Within N12, an Al<sub>Zn</sub> center in SnZnRh<sub>4</sub>Sc<sub>2</sub> [No. 166] (site fraction 1/4) (remark: doubtful: it includes the strain energy of another functional's geometry) is found to have a ΔE<sub>sub</sub> of -0.87 eV.

S substituting for Si (site 2 of 2) in FeSi2 [Cmce] (1 in 16) was studied in DFT (PBEsol), where its ΔE<sub>sub</sub> equals 1.74 eV.

A Sb<sub>S</sub> center in ordered PtS<sub>0.5</sub>Se<sub>0.5</sub> [No. 115] (site fraction 1/8) was studied in HSE06 hybrid DFT, where its ΔE<sub>sub</sub> equals 2.23 eV.

Within BLYP, a F<sub>O</sub> center (next to 1 Ca and 2 Sn) in SnCaK<sub>2</sub>O<sub>4</sub> [No. 10] (site fraction 1/16) (remark: doubtful: it includes the strain energy of another functional's geometry) is found to have a ΔE<sub>sub</sub> of -1.04 eV.

Within r2SCAN meta-GGA, a C<sub>N</sub> center (site 3 of 8) in ordered In<sub>0.125</sub>Ga<sub>0.5</sub>Al<sub>0.375</sub>N [No. 6] (site fraction 1/16) is found to have a ΔE<sub>sub</sub> of 3.96 eV.

Within DFT (PBEsol), a P<sub>N</sub> center (site 1 of 3) in sodium tricyanomethanide [No. 2] (site fraction 1/18) (remark: doubtful: the cell isn't fully relaxed) is found to have a ΔE<sub>sub</sub> of 1.74 eV.

An Y<sub>Sr</sub> center in AlTiSr<sub>2</sub>O<sub>6</sub> [No. 225] (site fraction 1/8) was studied in HSE06 hybrid DFT, where its ΔE<sub>sub</sub> equals -3.93 eV.

Within MACE-MPA-0 (machine-learned potential), a Te<sub>S</sub> center (site 1 of 2) in scandium(III) sulfide [No. 70] (site fraction 1/24) is found to have a ΔE<sub>sub</sub> of 1.42 eV.

Within rVV10, a Sn<sub>B</sub> center in Be<sub>2</sub>H<sub>4</sub>BNO<sub>3</sub>F<sub>2</sub> [No. 146] (site fraction 1/4) is found to have a ΔE<sub>sub</sub> of 5.23 eV.

A Si<sub>Ga</sub> center (site 1 of 4) in ordered Ga<sub>0.8</sub>Al<sub>0.2</sub>P<sub>0.6</sub>As<sub>0.4</sub> [No. 160] (site fraction 1/16) was studied in SCAN+rVV10 (remark: doubtful: it includes the strain energy of another functional's geometry), where its ΔE<sub>sub</sub> equals 1.47 eV.

A Te<sub>S</sub> center (site 2 of 4) in SnTiZr<sub>2</sub>S<sub>8</sub> [No. 10] (site fraction 1/16) was studied in r2SCAN+D3(BJ)-ATM+SOC (remark: doubtful: it includes the strain energy of another functional's geometry), where its ΔE<sub>sub</sub> equals 1.37 eV.

A Cl<sub>S</sub> center (next to 3 W) in a sheet of SnW<sub>2</sub>TaS<sub>8</sub> (site fraction 1/32) was studied in HSE06 hybrid DFT, where its ΔE<sub>sub</sub> equals 0.20 eV.

Within PET-MAD-S 1.6 (machine-learned potential), an In<sub>Al</sub> center in Al<sub>4</sub>GaRhSc [No. 123] (site fraction 1/16) is found to have a ΔE<sub>sub</sub> of 0.67 eV.

A Bi<sub>Sb</sub> center in NaKRbSb [No. 216] (site fraction 1/8) was studied in PET-OMat-S (machine-learned potential), where its ΔE<sub>sub</sub> equals 0.19 eV.

Nb substituting for Ni in L10 NiPt [P4/mmm] (1 in 16) was studied in DFT (PBEsol), where its ΔE<sub>sub</sub> equals -2.10 eV.

Within DFT (PBEsol), a Sb<sub>As</sub> center in ordered RbSr<sub>0.5</sub>Ca<sub>0.5</sub>As [No. 115] (site fraction 1/8) is found to have a ΔE<sub>sub</sub> of 0.11 eV.